compound	symmetry	theory	result
Sc6CO2N2	C2/m	DFT-r2SCAN	Sc 3d projected DOS at the Fermi level (states/eV per Sc atom) 0.46; C 2p projected DOS at the Fermi level (states/eV per C atom) 0.042; O 2p projected DOS at the Fermi level (states/eV per O atom) 0.036; N 2p projected DOS at the Fermi level (states/eV per N atom) 0.031
Zr3C2	R-3m	DFT-r2SCAN	Zr 4d projected DOS at the Fermi level (states/eV per Zr atom) 0.59; C 2p projected DOS at the Fermi level (states/eV per C atom) 0.067
RbCd4As3	R-3m	r2SCAN+rVV10	Cd 4d projected DOS at the Fermi level (states/eV per Cd atom) 0.001; As 4s projected DOS at the Fermi level (states/eV per As atom) 0.00; As 4p projected DOS at the Fermi level (states/eV per As atom) 0.029
orthorhombic Pt₆Cu₅Al	Cmmm	DFT-r2SCAN	Pt 5d projected DOS at the Fermi level (states/eV per Pt atom) 0.40; Cu 3d projected DOS at the Fermi level (states/eV per Cu atom) 0.23; Al 3p projected DOS at the Fermi level (states/eV per Al atom) 0.19
cubic LuNi₄Au	F-43m	DFT-r2SCAN	Lu 5d projected DOS at the Fermi level (states/eV per Lu atom) 0.48; Lu 4f projected DOS at the Fermi level (states/eV per Lu atom) 0.007; Ni 3d projected DOS at the Fermi level (states/eV per Ni atom) 1.00; Au 5d projected DOS at the Fermi level (states/eV per Au atom) 0.093
tetragonal Sr₂Pt₄Ge₃Sb	P-4m2	DFT-r2SCAN	Sr 4d projected DOS at the Fermi level (states/eV per Sr atom) 0.37; Pt 5d projected DOS at the Fermi level (states/eV per Pt atom) 0.32; Ge 4s projected DOS at the Fermi level (states/eV per Ge atom) 0.072; Ge 4p projected DOS at the Fermi level (states/eV per Ge atom) 0.47; Sb 5s projected DOS at the Fermi level (states/eV per Sb atom) 0.050; Sb 5p projected DOS at the Fermi level (states/eV per Sb atom) 0.33
La8Sn3Te4S	R-3m	r2SCAN+rVV10	S 3p projected DOS at the Fermi level (states/eV per S atom) 0.034
CaCu2In5	Immm	DFT-r2SCAN	Ca 3d projected DOS at the Fermi level (states/eV per Ca atom) 0.22; Cu 3d projected DOS at the Fermi level (states/eV per Cu atom) 0.059; In 5s projected DOS at the Fermi level (states/eV per In atom) 0.067; In 5p projected DOS at the Fermi level (states/eV per In atom) 0.23
orthorhombic Rb₄Zn₇As₇	Cmcm	r2SCAN+rVV10	Zn 3d projected DOS at the Fermi level (states/eV per Zn atom) 0.009; As 4s projected DOS at the Fermi level (states/eV per As atom) 0.002; As 4p projected DOS at the Fermi level (states/eV per As atom) 0.23
orthorhombic HfTi₂Ge	Cmcm	DFT-r2SCAN	Hf 5d projected DOS at the Fermi level (states/eV per Hf atom) 0.69; Ti 3d projected DOS at the Fermi level (states/eV per Ti atom) 0.86; Ge 4s projected DOS at the Fermi level (states/eV per Ge atom) 0.007; Ge 4p projected DOS at the Fermi level (states/eV per Ge atom) 0.12
monoclinic Sc₂Pt₃In₂	C2/m	DFT-r2SCAN	Sc 3d projected DOS at the Fermi level (states/eV per Sc atom) 0.58; Pt 5d projected DOS at the Fermi level (states/eV per Pt atom) 0.24; In 5s projected DOS at the Fermi level (states/eV per In atom) 0.068; In 5p projected DOS at the Fermi level (states/eV per In atom) 0.40
orthorhombic Ca₂Pt₅Au₅	Pmmm	DFT-r2SCAN	Ca 3d projected DOS at the Fermi level (states/eV per Ca atom) 0.077; Pt 5d projected DOS at the Fermi level (states/eV per Pt atom) 0.55; Au 5d projected DOS at the Fermi level (states/eV per Au atom) 0.11
monoclinic BaInGe₂Se₆	C2/c	r2SCAN+rVV10	Ba 5d projected DOS at the Fermi level (states/eV per Ba atom) 0.060; In 5s projected DOS at the Fermi level (states/eV per In atom) 0.23; In 5p projected DOS at the Fermi level (states/eV per In atom) 0.023; Ge 4s projected DOS at the Fermi level (states/eV per Ge atom) 0.19; Ge 4p projected DOS at the Fermi level (states/eV per Ge atom) 0.13; Se 4p projected DOS at the Fermi level (states/eV per Se atom) 0.19
tetragonal ScCoRh₂B	P4/mmm	DFT-r2SCAN	Sc 3d projected DOS at the Fermi level (states/eV per Sc atom) 0.036; Co 3d projected DOS at the Fermi level (states/eV per Co atom) 0.58; Rh 4d projected DOS at the Fermi level (states/eV per Rh atom) 0.34; B 2p projected DOS at the Fermi level (states/eV per B atom) 0.034
tetragonal MnAuAsO	P4/nmm	DFT-r2SCAN	Mn 3d projected DOS at the Fermi level (states/eV per Mn atom) 0.24; Au 5d projected DOS at the Fermi level (states/eV per Au atom) 0.27; As 4s projected DOS at the Fermi level (states/eV per As atom) 0.019; As 4p projected DOS at the Fermi level (states/eV per As atom) 0.85; O 2p projected DOS at the Fermi level (states/eV per O atom) 0.13
hexagonal Zr₅Sn₄	P6₃/mcm	DFT-r2SCAN	Zr 4d projected DOS at the Fermi level (states/eV per Zr atom) 0.70; Sn 5s projected DOS at the Fermi level (states/eV per Sn atom) 0.010; Sn 5p projected DOS at the Fermi level (states/eV per Sn atom) 0.14